Q: What does r2SCAN give for tetragonal FeO₆ReSr₂?
A: The cell volume (20 atoms) is 244.2 Å³.

Task: estimate the r2SCAN+rVV10 result for AgI₂O₈V (Pccn).
Answer: unit cell volume (Z = 16) 2577 Å³

Task: estimate the r2SCAN+rVV10 result for GeSSnTe (Pmn2₁).
Answer: cell volume (8 atoms) 213.7 Å³ and volume per atom 26.72 Å³

Q: What does r2SCAN give for CuGa₂Ta (P4/mmm)?
A: The unit cell volume (4 atoms) is 58.24 Å³.

Task: estimate the r2SCAN+rVV10 result for C₅H₅BF₃NO (P1̄).
Answer: unit cell volume (32 atoms) 302.7 Å³

Q: What does PET-OMat-S (machine-learned potential) give for Ga₃NPSb (Imm2)?
A: The volume of the unit cell is 239.8 Å³, the number of formula units Z is 2 and the volume per atom is 19.99 Å³.

Task: estimate the PBEsol result for Al₈Ni₆Pt₄TiZn (I4/mmm).
Answer: volume of the conventional unit cell 511.2 Å³, number of atoms in the cell 40 and volume per atom 12.78 Å³

Q: What does revPBE give for AgCuSn (F4̄3m)?
A: The cell volume (Z = 4) is 248.0 Å³ and the volume per atom is 20.66 Å³.

Task: estimate the PBEsol result for F₄K₂Pt (P4/mmm).
Answer: unit-cell volume 126.6 Å³ and number of formula units Z 1

Task: estimate the r2SCAN result for Au₂MgPd (P4/mmm).
Answer: volume of the conventional unit cell (Z = 1) 65.44 Å³

Q: What does PBE+D3(BJ) give for AgAsBa (P6₃/mmc)?
A: The unit cell volume (Z = 2) is 163.2 Å³.

Q: What does r2SCAN give for Al₁₆Ru₇Zr₆ (Fm3̄m)?
A: The unit cell volume (116 atoms) is 1857 Å³.

Q: What does LDA give for AlB2N2P (Cm)?
A: The cell volume V is 143.5 Å³, the number of formula units Z is 2 and the volume per atom is 11.96 Å³.

Task: estimate the PBE result for rucklidgeite (Bi₂PbTe₄).
Answer: conventional cell volume (hexagonal axes) 755.6 Å³, number of formula units Z 3 and volume per atom 35.98 Å³

Q: What does PBE give for Ba₂O₆PbTi (P4mm)?
A: The unit cell volume (10 atoms) is 150.7 Å³.

Task: estimate the r2SCAN+rVV10 result for MgPb₂S₂Se (P3̄m1).
Answer: conventional cell volume 144.8 Å³, number of atoms in the cell 6 and volume per atom 24.14 Å³